DFT results

LaPd3S4 (Pm-3n) by isotropic Eliashberg theory in r²SCAN => r2SCAN superconducting transition temperature from isotropic Eliashberg theory 0.5 K
LaCoSi3 (I4mm) by isotropic Eliashberg theory in r²SCAN => r2SCAN superconducting transition temperature from isotropic Eliashberg theory 0.4 K